Computed values

Within r²SCAN+rVV10, orthorhombic CrOBr (Pmmn) is found to have a D_calc of 4.73 g/cm3, an energy above the convex hull of competing phases of 63 meV per atom and a cohesive energy (E_coh) of 4.49 eV/atom.
Within PBE, tetragonal Li₂NiZrO₄ (P4/mmm) is found to have a D_calc of 4.97 g/cm3, an energy above the convex hull of competing phases of 149 meV per atom and a cohesive energy (E_coh) of 5.45 eV/atom.
Within r2SCAN, cubic SrCd (Pm-3m) is found to have a D_calc of 5.03 g/cm3, an energy above the convex hull of competing phases of -15 meV per atom, a cohesive energy (E_coh) of 1.77 eV/atom and a density of states at the Fermi energy of 0.69 per eV per atom.
Within r²SCAN+rVV10, tetragonal LaAcCr₂O₆ (P4₂/mnm) is found to have a D_calc of 7.94 g/cm3, an energy above the convex hull of competing phases of 15 meV per atom and a cohesive energy (E_coh) of 6.51 eV/atom.
Within r2SCAN, LiCoF4 (I41md) is found to have a D_calc of 3.74 g/cm3, an energy above the convex hull of competing phases of 22 meV per atom and a cohesive energy (E_coh) of 4.14 eV/atom.
Within r²SCAN+rVV10, orthorhombic RaMnO₂ (Cmcm) is found to have a D_calc of 7.89 g/cm3, a cohesive energy (E_coh) of 5.06 eV/atom and a density of states at the Fermi energy of 0.035 per eV per atom.
orthorhombic CuS was studied in PBE, where its D_calc equals 4.62 g/cm3, its energy above the convex hull of competing phases equals -25 meV per atom, its cohesive energy (E_coh) equals 3.49 eV/atom and its density of states at the Fermi energy equals 0.30 per eV per atom. In the lab, CuS (P63/mmc) shows a cohesive energy of 670.2 kJ/mol (298 K). In the lab, CuS (covellite, P63/mmc) shows a density of 4.68 g/cm³ (specific gravity).
CsNb3Te3 (P21/m) (no spin) was studied in r²SCAN+rVV10, where its D_calc equals 6.11 g/cm3, its cohesive energy (E_coh) equals 4.79 eV/atom and its density of states at the Fermi energy equals 0.574 per eV per atom.
Within r²SCAN+U, MgMo2O7 (R-3) is found to have a D_calc of 2.86 g/cm3 and an energy above the convex hull of competing phases of 16 meV per atom.
Ba3BiI3 (Pm-3m) was studied in PBE, where its D_calc equals 4.67 g/cm3, its energy above the convex hull of competing phases equals -39 meV per atom and its cohesive energy (E_coh) equals 3.29 eV/atom.
Within r2SCAN, monoclinic CoPd₃Sn₄ (Pm) (treated as non-magnetic) is found to have a D_calc of 9.50 g/cm3, a cohesive energy (E_coh) of 4.08 eV/atom and a density of states at the Fermi energy of 0.32 per eV per atom.
Within r2SCAN, monoclinic LiCuO₂ (C2/m) is found to have a D_calc of 4.58 g/cm3 and a cohesive energy (E_coh) of 4.04 eV/atom.
Within r²SCAN+rVV10, orthorhombic LaBiO₂Se (Cmcm) is found to have a D_calc of 7.95 g/cm3, an energy above the convex hull of competing phases of -25 meV per atom and a cohesive energy (E_coh) of 5.33 eV/atom.
Within r2SCAN, tetragonal Ag₂LaAlS₄ (I-42m) is found to have a D_calc of 4.90 g/cm3, an energy above the convex hull of competing phases of 62 meV per atom and a cohesive energy (E_coh) of 4.35 eV/atom.
Within r²SCAN+rVV10, cubic Cs₂LiRhCl₆ (Fm-3m) is found to have a D_calc of 3.91 g/cm3 and a cohesive energy (E_coh) of 3.46 eV/atom.
tetragonal BeFe₂(TeO₃)₄ (I-42d) was studied in r²SCAN+U, where its D_calc equals 4.68 g/cm3 and its energy above the convex hull of competing phases equals 20 meV per atom.